{"compound": "orthorhombic Co₅Ni₆Al", "space_group": "Immm, #71", "method": "DFT-r2SCAN", "unit cell volume [Å³]": 259.5, "number of formula units Z": 2}